{"compound": "triclinic GeSbF5", "space_group": "P1, No. 1", "method": "r²SCAN+rVV10", "electron mass 16° off the [110] direction [m₀]": 1.1, "electron mass 12° off the [1−11] direction [m₀]": 1.9, "electron mass 17° off the [011] direction [m₀]": 14}
{"compound": "orthorhombic Zn5Ga2Al", "space_group": "Pbam, No. 55", "method": "r²SCAN", "ρλ along the worst axis [×10⁻¹⁶ Ω m²]": 7.60}
{"compound": "orthorhombic LaRuGa", "space_group": "Pnma, No. 62", "method": "r²SCAN", "electric field gradient V_zz at La [×10²¹ V/m²]": 6.21, "(V_xx − V_yy)/V_zz at the La site": 0.96, "absolute value of the nuclear quadrupole coupling constant of lanthanum [MHz]": 30.9, "maximum lanthanum nuclear quadrupole resonance (NQR) frequency [MHz]": 5.96, "electric field gradient V_zz at Ru [×10²¹ V/m²]": -7.42, "(V_xx − V_yy)/V_zz at the Ru site": 0.35}
{"compound": "orthorhombic CuAlZrS4", "space_group": "Imma, No. 74", "system": "mobile electrons", "method": "HSE06+SOC", "peak τ-scaled power factor σS²/τ at 300 K under the constraint abs(S) ≥ 100 μV K⁻¹ [×10¹⁰ W/(m K² s)]": 2.5, "peak τ-scaled power factor σS²/τ at 600 K under the constraint abs(S) ≥ 100 μV K⁻¹ [×10¹⁰ W/(m K² s)]": 8.9, "peak τ-scaled power factor σS²/τ at 900 K under the constraint abs(S) ≥ 100 μV K⁻¹ [×10¹⁰ W/(m K² s)]": 20}
{"compound": "monoclinic C10H18O5", "space_group": "C2, No. 5", "method": "r²SCAN+rVV10", "average atomic basin volume of carbon from Bader analysis [Å3]": 7.2, "average atomic basin volume of hydrogen from Bader analysis [Å3]": 6.1, "average atomic basin volume of oxygen from Bader analysis [Å3]": 15.0}
{"compound": "hexagonal BaCu2", "space_group": "P6/mmm, No. 191", "system": "in the unit cell of BaAu2", "method": "mBEEF", "N(E) within ~0.2 eV of E_F [states/eV per atom]": 0.379, "mean magnitude of the group velocity on the Fermi surface [10⁵ m/s]": 5.529}
{"compound": "tetragonal Mn2FeGe5", "space_group": "P-4n2, No. 118", "system": "temperature: 600 K", "method": "r²SCAN", "third-order force as a percentage of the second-order force for classical thermal displacements": 25, "percent 4-phonon contribution to τ⁻¹ of heat-carrying phonons": 12, "percentage of κ_lat carried by phonon coherences": 48}
{"compound": "orthorhombic AlInN2(100) [wurtzite (11-20)]/tetragonal Si3Ge(110) [diamond structure (100)]", "method": "r²SCAN+rVV10 with HSE06 band edges", "valence band discontinuity ΔE_v (positive if higher in AlInN2) [eV]": -1.32, "conduction band discontinuity ΔE_c (positive if higher in AlInN2) [eV]": 0.366}
{"compound": "KOsF6", "space_group": "R-3", "method": "r²SCAN shifted to the HSE06 gap", "n_o(589 nm)": 1.61, "refractive index n_c at 589 nm": 1.63}
{"compound": "monoclinic FeGeF4", "space_group": "C2/c, No. 15", "method": "r²SCAN+U+rVV10 shifted to the HSE06 gap", "RI at 589 nm (almost normal to the bc plane)": 1.72, "refractive index at 589 nm for light polarized along b": 1.74, "RI at 589 nm (10° from the c axis)": 1.86}
{"compound": "Sc3TiW6Si8", "space_group": "P21", "method": "GGA-PBEsol", "relative excess of the density of states just below the Fermi level over that just above [%]": -10, "DOS on the side of E_F with fewer states [per eV per atom]": 0.41}
{"compound": "hexagonal copper cyanide", "space_group": "P6mm, No. 183", "method": "HSE06+BSE", "binding energy of the lowest Q = 0 exciton [eV]": 0.586, "E_opt (first bright exciton) [eV]": 2.770, "threshold energy for strong absorption (10 per micrometer) [eV]": 2.595, "R(589 nm) [%]": 18.05, "real refractive index (589 nm)": 2.477, "lab value": "CuCN (orthorhombic, C2221): refractive index 1.73 (at 589 nm, least principal value)"}
{"compound": "anatase TiO2", "space_group": "I41/amd", "system": "interstitial Ti, in the growth that favours it most", "method": "r²SCAN with HSE06 band edges", "remark": "further charges may be stable", "formation energy ΔE_f with the Fermi level at the center of the bandgap [eV]": -5.49}
{"compound": "orthorhombic Mo12PtSi3", "space_group": "Pmmm, No. 47", "method": "r²SCAN", "unscreened plasma frequency [eV]": 3.77, "Fermi-surface rms average of v_F [×10⁵ m/s]": 4.30, "product of resistivity and mean free path [×10⁻¹⁶ Ω m²]": 15.8, "minimum plasma frequency [eV]": 2.87, "maximum plasma frequency [eV]": 4.33, "ρλ along the most favorable axis [×10⁻¹⁶ Ω m²]": 12.3}
{"compound": "tetragonal ZnBeSe2", "space_group": "I-42d, No. 122", "system": "N_Se center, growth conditions most conducive to defect formation", "method": "r²SCAN with HSE06 band edges", "formation energy ΔE_f with the Fermi level at the center of the bandgap [eV]": 1.53}
{"compound": "monoclinic Ca2MnCr2VO8", "space_group": "Pc, No. 7", "method": "r²SCAN+U", "modulus of rigidity [GPa]": 101, "Young's modulus (Y) [GPa]": 256}